Task: estimate the r2SCAN result for Tl2ReF6 (P-3m1).
Answer: B/G ratio 3.00, vl 2.50 km s⁻¹, shear wave velocity 1.20 km s⁻¹, mean acoustic wave velocity 1.35 km s⁻¹, Debye temperature (ΘD) 157 K and lower limit of lattice thermal conductivity 0.42 W/(m K)

Task: estimate the r2SCAN result for tetragonal Sr2CaRh4Sn3 (P-4m2) (remark: metallic, and in good metals electrons carry most of the heat).
Answer: B/G ratio 3.09, vl 4.15 km s⁻¹, shear wave velocity 1.97 km s⁻¹, mean acoustic wave velocity 2.22 km s⁻¹, Debye temperature (ΘD) 233 K and lower limit of lattice thermal conductivity 0.56 W/(m K)

Q: What does r2SCAN give for orthorhombic Sr3Pt4As4 (Pmmm) (remark: metallic, and in good metals electrons carry most of the heat)?
A: The B/G ratio is 2.56, the vl is 3.82 km s⁻¹, the shear wave velocity is 1.94 km s⁻¹, the mean acoustic wave velocity is 2.17 km s⁻¹, the Debye temperature (ΘD) is 232 K and the lower limit of lattice thermal conductivity is 0.55 W/(m K).

Q: What does r2SCAN give for hexagonal MnRuGe (P-62m) (remark: metallic, and in good metals electrons carry most of the heat)?
A: The B/G ratio is 2.16, the vl is 5.61 km s⁻¹, the shear wave velocity is 3.00 km s⁻¹, the mean acoustic wave velocity is 3.35 km s⁻¹, the Debye temperature (ΘD) is 410 K and the lower limit of lattice thermal conductivity is 1.1 W/(m K).

Q: What does r2SCAN give for monoclinic Mn2Pd3Au6 (C2/m) (remark: metallic, and in good metals electrons carry most of the heat)?
A: The B/G ratio is 3.73, the vl is 3.73 km s⁻¹, the shear wave velocity is 1.66 km s⁻¹, the mean acoustic wave velocity is 1.87 km s⁻¹, the Debye temperature (ΘD) is 220 K and the lower limit of lattice thermal conductivity is 0.61 W/(m K).

Task: estimate the r2SCAN result for tetragonal Y2Ag3AuAl4 (P-4m2) (remark: metallic, and in good metals electrons carry most of the heat).
Answer: B/G ratio 2.79, vl 4.56 km s⁻¹, shear wave velocity 2.25 km s⁻¹, mean acoustic wave velocity 2.52 km s⁻¹, Debye temperature (ΘD) 278 K and lower limit of lattice thermal conductivity 0.69 W/(m K)

Task: estimate the r²SCAN+rVV10 result for C16H14O2 (P21).
Answer: B/G ratio 2.31, vl 3.71 km s⁻¹, shear wave velocity 1.94 km s⁻¹, mean acoustic wave velocity 2.17 km s⁻¹, Debye temperature (ΘD) 309 K and lower limit of lattice thermal conductivity 0.97 W/(m K)

Task: estimate the r2SCAN result for tetragonal NiIr2Pt (P4mm) (remark: metallic, and in good metals electrons carry most of the heat).
Answer: B/G ratio 1.85, vl 5.01 km s⁻¹, shear wave velocity 2.81 km s⁻¹, mean acoustic wave velocity 3.13 km s⁻¹, Debye temperature (ΘD) 390 K and lower limit of lattice thermal conductivity 1.0 W/(m K)